Within PBEsol, Ca4AuZn (No. 123) is found to have a volume per atom of 28.6 Å³ per atom.
PtTe2 (No. 164) (scheme: MBD-FI, parts: layers) was studied in HSE06+MBD-FI (on r2SCAN+rVV10's structures), where its HSE06 exfoliation energy per unit area with many-body dispersion (MBD-FI) equals 28.01 meV/Å².
Within PBEsol+D3, SrGeF (No. 166) (+4.5% [1-100]/[11-20] shear strain) is found to have a computed direct band gap of 0.619 eV.
Y3Pt3InSn2 (Amm2) was studied in r²SCAN (remark: metallic, and in good metals electrons carry most of the heat), where its B/G equals 2.23, its longitudinal sound velocity v_L equals 4.26 km/s, its shear wave velocity equals 2.25 km/s, its Debye velocity equals 2.52 km/s, its T_D equals 269 K and its κ_min equals 0.63 W/m·K.
Within r2SCAN+rVV10 and r2SCAN, C10H8ClCuN2S (P-1) is found to have a position of the strongest infrared absorption band of 1479 cm-1, an intensity of the strongest infrared line of 261 km/mol, a sum of infrared (IR) band intensities of 2749 km/mol and a max. polar LO freq. of 3227 cm-1.
Within r²SCAN, Rh2GeSb (No. 26) is found to have an ε_2 at 0.5 eV excluding the intraband (Drude) term of 7.1, an ε_2 at 0.75 eV excluding the intraband (Drude) term of 9.4, an ε_2 at 1 eV excluding the intraband (Drude) term of 14, an ε_2 at 1.25 eV excluding the intraband (Drude) term of 17, an ε_2 at 1.5 eV excluding the intraband (Drude) term of 19 and an ε_2 at 2 eV excluding the intraband (Drude) term of 24.
Within r2SCAN+rVV10, La6Bi2SbTe3 (No. 12) is found to have a bismuth electric field gradient (V_zz) of 3.47 ×10²¹ V/m², a η of the EFG at Bi of 0.09, a Bi quadrupolar coupling magnitude of 35.4 MHz, a highest-frequency Bi NQR line of 5.89 MHz, an antimony electric field gradient (V_zz) of 1.58 ×10²¹ V/m² and a η of the EFG at Sb of 0.29.
Sr4Se3S (P4/mmm) was studied in r2SCAN+rVV10, where its energy above the ground-state hull equals 8 meV per atom, its cohesion energy equals 4.77 eV/atom and its D_calc equals 4.34 g/cm³.
I4/mmm Pt2Si(101) on I41/a HfGeO4(001) was studied in r2SCAN+rVV10 (remark: this method failed a lab check: work of separation), where its work of separation equals 0.63 J m⁻².
Within r2SCAN+rVV10, Sr2NiRhGe2 (No. 72) is found to have an ω_p of 2.91 eV, a v_F,rms of 4.11 ×10⁵ m/s, a ρ·λ of 25.2 ×10⁻¹⁶ Ω m², a lowest free-carrier plasma energy of 2.57 eV, a maximum plasma energy ħω_p of 3.44 eV and a product of bulk resistivity and mean free path (ρ_0λ) along the optimal axis of 17.9 ×10⁻¹⁶ Ω m².
Within LDA, MoOCl2 (No. 12) is found to have a volume per atom of 17.9 Å³ per atom.
Sr5Ti2N6 (C2/c) was studied in r²SCAN, where its ⟨q_Bader⟩(Sr) equals 1.46 e, its ⟨q_Bader⟩(Ti) equals 1.87 e and its ⟨q_Bader⟩(N) equals -1.84 e.